cubic CoO6Sr2Ta (space group Fm-3m), H in an interstitial position (H_{i}) by r²SCAN with HSE06 band edges => number of unpaired electrons in the +1 charge state 0.00, number of unpaired electrons in the 0 charge state 1
monoclinic NdRb3S6Y2 (space group C2/m) by r²SCAN+rVV10 shifted to the HSE06 gap => refractive index at 589 nm normal to the ab plane 2.17, refractive index for 589 nm light polarised parallel to the a-axis 2.28, index of refraction along b at a wavelength of 589 nm 2.28
monoclinic CrHfNaTe4 (space group Cm), spins alternating (110) planes by r²SCAN+rVV10 => net spin moment 0.00 μB/atom
tetragonal Hf4InRh (space group P4/mmm), -1.2% biaxial strain in the (001) plane by r2SCAN => cell parameter a 3.213 angstrom, lattice parameter c 11.79 angstrom, crystal density 12.71 g/cm³, average distance from each atom to its closest neighbor 2.956 angstrom, minimum first-shell coordination distance d_min of Hf 2.817 angstrom, maximum distance from Hf to its first-shell neighbors 3.330 angstrom
orthorhombic Cs3O5Re (space group Cmcm), valence-band holes by r²SCAN+SOC (remark: The holes are so heavy that they may hop rather than move in bands, which the calculation assumes) => absolute Seebeck coefficient S(T = 300 K) at doping level N = 1e+18 cm⁻³ 808 μV/K, absolute Seebeck coefficient S(T = 300 K) at doping level N = 1e+19 cm⁻³ 609 μV/K, absolute Seebeck coefficient S(T = 300 K) at doping level N = 1e+20 cm⁻³ 411 μV/K, absolute Seebeck coefficient S(T = 300 K) at doping level N = 1e+21 cm⁻³ 209 μV/K
orthorhombic Br2I2PdTl2 (space group Pmm2) by r²SCAN+rVV10 => E_f -0.60 eV per atom
orthorhombic B2Ba4N4O (space group Cmce), antisite O on the N sublattice (O_{N}) by HSE06 (remark: further charges may be stable) => (-1/+1) thermodynamic transition level above the valence band edge 3.28 eV, (-1/+1) thermodynamic transition level below the conduction band edge 0.73 eV
tetragonal Ni3PdPt4 (space group I4/mmm) by HSE06 => theoretical E_gap 0.00 eV
amorphous Hf0.9Nd0.1O1.95 on GaN by r2SCAN (remark: a learned potential made the glass) => ρ (insulator) 8.697 g/cm³, optical dielectric constant of the insulator 4.081
orthorhombic Al3La3Ni2 (space group Cmcm) by r2SCAN => volume-normalized absorption cross section of a small nanosphere in water (400–700 nm) 18 μm²/μm³, volume-normalized absorption cross section of a small nanosphere in water (700–1350 nm) 5.1 μm²/μm³
Ir2Be3 (space group I4/mmm) by PBEsol => shear modulus of elasticity 135 GPa, Young's modulus E 341 GPa
tetragonal PdPt3Si4Y2 (space group P-4m2) by r2SCAN => spectral extent of optical hyperbolicity 0.00 eV, mean ε2 over 800–2500 nm (interband only, no Drude term) 27
rhombohedral PtTe (space group R-3m), +2.4% uniaxial strain along [1-100], other dimensions held by r²SCAN+D3(BJ) => lowest optical-branch frequency at the BZ center (negative for an imaginary mode) 85.11 cm⁻¹
monoclinic Ca2GaPt2Sn3 (space group Cm), at 0.5 GPa by HSE12s => density of electronic states g(E) within roughly 0.2 eV on either side of the Fermi level 0.287 states/eV per atom
hexagonal GaLa6Sn2 (space group P-62m) by r2SCAN => electronic density of states at the Fermi level N(EF) 0.69 per eV per atom
orthorhombic GdITe (space group Pmmn) by r²SCAN+rVV10 => net spin moment 0.00 μB/atom